formula; space group; functional; result
tetragonal LaMn2AlGaC; P4mm; PBEsol+DMFT; electronic heat capacity coefficient 33.702 mJ/(mol K²)
monoclinic Mg2Ge3O8; C2/m; r2SCAN, harmonic; "upper edge divided by lower edge of the lowest-frequency gap in the r2SCAN phonon spectrum (set to 1 without a gap) 1; vibrational zero-point energy at the r²SCAN level 79.5 meV/atom; vib. entropy (298 K, r2SCAN) 185 J/(mol K)"
V3Fe4Ga; Pmmm; PBEsol+DMFT; electronic heat capacity coefficient 65.192 mJ/(mol K²)
monoclinic La3Rh4Sn2; C2/m; r²SCAN; "formation energy relative to the convex hull 53 meV/atom; cohesive energy per atom 5.27 eV/atom; density of states at the Fermi level 0.51 per eV per atom; unenhanced Sommerfeld coefficient γ 10.89 mJ/(mol K²); crystal density 8.62 g cm⁻³; formation enthalpy with spin-orbit coupling -0.815 eV/atom"